Simulation summary

When FeMn3 (P4/mmm, tetragonal) is calculated with r2SCAN, the dip position in the reflection spectrum is 470 nm and the reflectivity at the dip wavelength is 51 %.